Calculated properties

1. monoclinic intermetallic Au₃CuIn (space group P2₁/c, No. 14): r2SCAN unit cell volume (20 atoms) 343.8 Å³
2. tetragonal Na₂RaSiO₄ (space group I-42m, No. 121): r2SCAN unit cell volume (Z = 2) 234.4 Å³, volume per atom 14.65 Å³
3. monoclinic intermetallic Ag₇In₂Sn (space group Cm, No. 8): PET-OMat-S (machine-learned potential) unit cell volume 392.0 Å³, number of atoms in the cell 20
4. cubic intermetallic Ce₃YAg₈In₄ (space group Pm-3m, No. 221): PBEsol unit cell volume (16 atoms) 338.2 Å³
5. monoclinic In₂AsP (space group Cm, No. 8): GFN1-xTB (tight binding) unit cell volume 217.9 Å³, number of formula units Z 2, volume per atom 27.24 Å³
6. rhombohedral MgGeN₂ (space group R-3m, No. 166): PBEsol+D3 unit cell volume (hexagonal axes, Z = 3) 114.1 Å³
7. monoclinic Hf₂Nb₄B₄C (space group C2, No. 5): PET-OMat-S (machine-learned potential) unit cell volume (Z = 2) 300.4 Å³
8. monoclinic Ga₄SnO₈ (gallium tin oxide) (space group C2/m, No. 12): r2SCAN unit cell volume (26 atoms) 300.3 Å³
9. orthorhombic intermetallic NiAl (space group Pmmn, No. 59): optB88-vdW unit cell volume (Z = 2) 50.15 Å³
10. orthorhombic intermetallic Ti₃WIrCu₅ (space group Amm2, No. 38): BLYP unit cell volume 294.1 Å³, number of atoms in the cell 20, volume per atom 14.71 Å³
11. tetragonal NaCu₄Se₄ (sodium copper selenide) (space group P4/mmm, No. 123): r2SCAN+rVV10 unit cell volume (9 atoms) 185.3 Å³, volume per atom 20.59 Å³
12. cubic CaZrO₃ (space group Pm-3m, No. 221): r2SCAN unit cell volume (Z = 1) 69.14 Å³